Calculated properties

rhombohedral NaNi3(CO3)4 [R32] by r2SCAN+U → hull distance 35 meV per atom, density of states at the Fermi level 0.25 per eV per atom, γ_band 11.8 mJ/(mol K²), volumetric mass density 3.71 g/cc
tetragonal zirconium niobium oxide ZrNbO4 [I-4m2] by PBEsol+DMFT → Sommerfeld coefficient γ 31.152 mJ/(mol K²)
YMnIr [Imma] by r²SCAN → hull distance 0.0 meV per atom, cohesive energy per atom 5.50 eV/atom, density of states at the Fermi level 0.63 per eV per atom, γ_band 4.44 mJ/(mol K²), volumetric mass density 10.36 g/cc, SOC-corrected formation energy -0.672 eV/atom
orthorhombic Sc-Ga compound Sc3Ga [Immm] by r²SCAN → hull distance 50 meV per atom, cohesive energy per atom 4.09 eV/atom, density of states at the Fermi level 0.86 per eV per atom, γ_band 8.08 mJ/(mol K²), volumetric mass density 3.93 g/cc
ZrTiCo2 [Fm-3m] by PBEsol+DMFT → Sommerfeld coefficient γ 20.564 mJ/(mol K²)
tetragonal scandium zirconium nitride ScZrN2 [P4/mmm] by r²SCAN → hull distance 0.0 meV per atom, cohesive energy per atom 6.93 eV/atom, density of states at the Fermi level 0.21 per eV per atom, γ_band 2.00 mJ/(mol K²), volumetric mass density 5.83 g/cc
monoclinic CoTeSe2 [C2/m] by r²SCAN → hull distance 100 meV per atom, cohesive energy per atom 3.16 eV/atom, density of states at the Fermi level 0.39 per eV per atom, γ_band 3.68 mJ/(mol K²), volumetric mass density 6.51 g/cc, SOC-corrected formation energy -0.156 eV/atom
monoclinic Y-Ni-Sn compound Y2NiSn [P21/m] by r²SCAN → hull distance 74 meV per atom, cohesive energy per atom 4.66 eV/atom, density of states at the Fermi level 0.36 per eV per atom, γ_band 3.40 mJ/(mol K²), volumetric mass density 6.11 g/cc, SOC-corrected formation energy -0.622 eV/atom
orthorhombic Au-Pd-Ag-In compound AuPdAgIn [Pmmm] by PBEsol+DMFT → Sommerfeld coefficient γ 3.336 mJ/(mol K²)
tetragonal Ca-Cu-Al compound CaCu2Al2 [P4/nmm] by r²SCAN → hull distance 58 meV per atom, cohesive energy per atom 3.69 eV/atom, density of states at the Fermi level 0.45 per eV per atom, γ_band 5.25 mJ/(mol K²), volumetric mass density 4.13 g/cc
hexagonal titanium bismuth phosphide Ti6Bi2P [P-62m] by PBEsol+DMFT → Sommerfeld coefficient γ 30.114 mJ/(mol K²)
orthorhombic zirconium nickel silicide Zr2NiSi [Amm2] by PBEsol+DMFT → Sommerfeld coefficient γ 13.536 mJ/(mol K²)
trigonal tantalum nickel phosphide TaNiP8 [P-31c] by r²SCAN → cohesive energy per atom 4.30 eV/atom, density of states at the Fermi level 0.38 per eV per atom, γ_band 8.9 mJ/(mol K²), volumetric mass density 5.32 g/cc, SOC-corrected formation energy -0.328 eV/atom
hexagonal yttrium indium arsenide Y10In3As3 [P-62m] by r²SCAN → hull distance 71 meV per atom, cohesive energy per atom 4.45 eV/atom, density of states at the Fermi level 0.35 per eV per atom, γ_band 13.1 mJ/(mol K²), volumetric mass density 5.66 g/cc
TiGe2 [I4/mmm] by PBEsol+DMFT → Sommerfeld coefficient γ 7.362 mJ/(mol K²)
monoclinic Zn-Al compound Zn3Al [C2/m] by r²SCAN → hull distance 36 meV per atom, cohesive energy per atom 1.97 eV/atom, density of states at the Fermi level 0.28 per eV per atom, γ_band 2.60 mJ/(mol K²), volumetric mass density 6.22 g/cc
orthorhombic Ca-Pd-Pt compound Ca3Pd2Pt [Cmmm] by r²SCAN → hull distance 21 meV per atom, cohesive energy per atom 4.12 eV/atom, density of states at the Fermi level 0.30 per eV per atom, γ_band 4.26 mJ/(mol K²), volumetric mass density 6.88 g/cc, SOC-corrected formation energy -0.734 eV/atom
monoclinic Ti-Mo compound Ti4Mo3 [Cm] by PBEsol+DMFT → Sommerfeld coefficient γ 23.562 mJ/(mol K²)
orthorhombic lutetium manganese germanide LuMnGe2 [Cmmm] by r²SCAN → hull distance 0.0 meV per atom, cohesive energy per atom 4.38 eV/atom, density of states at the Fermi level 0.34 per eV per atom, γ_band 3.20 mJ/(mol K²), volumetric mass density 8.72 g/cc
B2 NiTi [Pm-3m], at 16 GPa by PBEsol+DMFT → Sommerfeld coefficient γ 7.416 mJ/(mol K²)
CoNi2Te2 [Ibam], (010) surface, 5.2 Å film by PBEsol+DMFT → Sommerfeld coefficient γ 28.125 mJ/(mol K²)
tetragonal Sr-Mg-Zn-In compound SrMgZnIn2 [I-4m2] by r²SCAN → hull distance 75 meV per atom, cohesive energy per atom 2.30 eV/atom, density of states at the Fermi level 0.44 per eV per atom, γ_band 5.15 mJ/(mol K²), volumetric mass density 5.20 g/cc
orthorhombic barium nickel cobalt nitride Ba2NiCoN2 [Pmmm] by r²SCAN → hull distance 85 meV per atom, cohesive energy per atom 4.32 eV/atom, density of states at the Fermi level 0.27 per eV per atom, γ_band 3.84 mJ/(mol K²), volumetric mass density 6.21 g/cc
tetragonal Fe-Ir-In compound FeIr5In4 [P4/mmm] by r²SCAN → hull distance 72 meV per atom, cohesive energy per atom 5.13 eV/atom, density of states at the Fermi level 0.37 per eV per atom, γ_band 8.7 mJ/(mol K²), volumetric mass density 15.19 g/cc, SOC-corrected formation energy -0.122 eV/atom
Ag2CuTaS4 [Pmn21] by r²SCAN → lattice vibrational entropy at 50 K 61.6 J/(mol K), lattice vibrational entropy at 100 K 129.6 J/(mol K), lattice vibrational entropy at 200 K 232.0 J/(mol K), lattice vibrational entropy at 298 K 302.4 J/(mol K), lattice vibrational entropy at 600 K 435.2 J/(mol K), lattice vibrational entropy at 1000 K 536.0 J/(mol K)
orthorhombic Mg-In-Al compound Mg3InAl [Pnma] by r²SCAN → hull distance 35 meV per atom, cohesive energy per atom 2.28 eV/atom, density of states at the Fermi level 0.36 per eV per atom, γ_band 4.20 mJ/(mol K²), volumetric mass density 3.40 g/cc
hexagonal Zn-In compound Zn2In [P63/mmc] by r²SCAN → hull distance 76 meV per atom, cohesive energy per atom 1.71 eV/atom, density of states at the Fermi level 0.32 per eV per atom, γ_band 2.25 mJ/(mol K²), volumetric mass density 7.37 g/cc
La4Sb3 [I-43d] by r2SCAN+rVV10 → C_V at 50 K 96.6 J/(mol K), C_V at 100 K 147.0 J/(mol K), C_V at 200 K 167.3 J/(mol K), C_V at 298 K 170.8 J/(mol K), C_V at 600 K 173.6 J/(mol K), C_V at 1000 K 174.3 J/(mol K)
orthorhombic zinc manganese hafnium sulfide ZnMnHfS4 [Imma] by r²SCAN → hull distance 51 meV per atom, cohesive energy per atom 4.59 eV/atom, density of states at the Fermi level 0.04 per eV per atom, γ_band 0.70 mJ/(mol K²), volumetric mass density 5.00 g/cc, SOC-corrected formation energy -1.322 eV/atom
Cu5AlSi [Cmcm] by r²SCAN → hull distance 95 meV per atom, cohesive energy per atom 4.01 eV/atom, density of states at the Fermi level 0.23 per eV per atom, γ_band 3.78 mJ/(mol K²), volumetric mass density 7.12 g/cc
VSiTe [P4/nmm] by r2SCAN+rVV10 → hull distance 150 meV per atom, cohesive energy per atom 4.46 eV/atom, density of states at the Fermi level 0.63 per eV per atom, γ_band 4.47 mJ/(mol K²), volumetric mass density 5.95 g/cc, SOC-corrected formation energy -0.367 eV/atom
monoclinic Ag-Au-Zn compound Ag3AuZn2 [C2/m] by r²SCAN → hull distance 55 meV per atom, cohesive energy per atom 2.55 eV/atom, density of states at the Fermi level 0.28 per eV per atom, γ_band 3.96 mJ/(mol K²), volumetric mass density 10.85 g/cc, SOC-corrected formation energy -0.055 eV/atom